| compound | symmetry | functional | remark | total magnetic moment [μB/formula unit] |
|---|---|---|---|---|
| NaBeAsO4 | R3 | r²SCAN | - | 0.00 |
| MnGeSe4 | C2/m | MS0 | another spin order may be lower | 2.85 |
| CoTe2O5 | Pbcn | r²SCAN+U | - | 0.00 |
| CsTlCaSi4O10 | P-1 | PBEsol | - | 0.00 |
| Cu3FeSe2S2 | Cmm2 | BEEF-vdW | another spin order may be lower | 3.00 |
| Fe2Pt3Ni | P2/m | revTPSS | another spin order may be lower | 8.04 |
| LaMnFeGe2 | I-4m2 | PBE | doubtful; other calculations of this phase find no net moment | 2.39 |
| Sr4Pd3Ge | Pmm2 | r²SCAN | - | 0.00 |
| antifluorite K2Se | Fm-3m | r²SCAN+rVV10 | - | 0.00 |
| Sc4Se3S | R-3m | r²SCAN | - | 0.00 |
| ScAlCO | P-3m1 | r²SCAN+rVV10 | - | 0.00 |
| Ag2CdGeS4 | Pc | r²SCAN+rVV10 | - | 0.00 |
| V2FeNi3 | P4/mmm | HSE06 | another spin order may be lower | 3.46 |
| Ba2HfO4 | Pbam | r²SCAN+rVV10 | - | 0.00 |
| Mn2PdZn3 | P4/mmm | r²SCAN | - | 0.00 |
| SrThSc2IrGeN | P4/nmm | r²SCAN | - | 0.00 |